Computed values

With HSE06 with spin–orbit coupling, we obtain for mobile holes (h⁺) in ordered Cd₀.₅Zn₀.₅Se (space group R3m) a Seebeck coefficient at 600 K and a carrier concentration of 1e+18 cm⁻³ of 568 uV/K, a Seebeck coefficient at 600 K and a carrier concentration of 1e+19 cm⁻³ of 374 uV/K, a Seebeck coefficient at 600 K and a carrier concentration of 1e+20 cm⁻³ of 205 uV/K and a Seebeck coefficient at 600 K and a carrier concentration of 1e+21 cm⁻³ of 82 uV/K.
Calculations on strontium titanium oxide (Sr₂₁Ti₉O₄₀) (space group P1) with r2SCAN yield a ρ of 4.92 g/cm³, a formation energy ΔEcp relative to the most competing phases of 52 meV atom⁻¹ and a cohesive energy per atom of 5.98 eV atom⁻¹.
With r2SCAN with HSE06 band edges, we obtain for the O self-interstitial in magnesium platinum oxide (Mg₂Pt₃O₈) (space group C2/m) (remark: further charges may be stable) a no. of unpaired electrons for defect charge 0 of 0.00 and a no. of unpaired electrons for defect charge -1 of 1.
Calculations on Y₂PtGa₂ intermetallic (space group C2/m) with r2SCAN yield a R(450 nm) of 41 %, a R(550 nm) of 45 %, a R(633 nm) of 55 % and a R(650 nm) of 56 %.
Calculations on LaMgPd₂Al intermetallic (space group P4/nmm) with r2SCAN yield an Al 3p electron count per atom (filled states) of 2.1 and a DOS-weighted average of E − EF over occupied Al 3p states of -2.62 eV.
Calculations on Ba₃Pt₈In intermetallic (space group R3m) with r2SCAN yield a resistivity–mean free path product along the worst axis of 29.4 ×10⁻¹⁶ Ω m².
Calculations on Ba3ZnO4 (space group Cmmm) with r2SCAN+D4 yield a mean clamped-ion dielectric constant of 4.268 and a n_avg (long-wavelength limit, mean over directions) of 2.066.
Calculations on MoCrNiRh intermetallic (space group Pmmm) with r2SCAN yield a saturation magnetisation μ_0M_s of 0.24 T and a spin polarization of the density of states at the Fermi level of -11 %.